Within rVV10, a sheet of O₈P₂W (P3̄m1) (1 layer thick) is found to have a cleavage energy of 0.80 J/m².
the hexagonal Pr(0001)/scheelite-type CaWO₄(112) interface was studied in r2SCAN+rVV10, where its shortest distance across equals 2.35 Å and its interface dipole equals -0.501 eV.
GaIn₂Zr (I4/mmm) (at a pressure of 1.5 GPa) was studied in r2SCAN-L, where its density of states within about 0.2 eV of the Fermi level equals 0.298 states/eV per atom and its mean Fermi velocity equals 7.350 10⁵ m/s.
the largely disordered Pb₃Al/a-ZrO₂ interface, with 7 interfacial O atoms per nm² was studied in r2SCAN with HSE06 band edges (remark: a learned potential made the glass; doubtful), where its hole barrier equals 3.363 eV.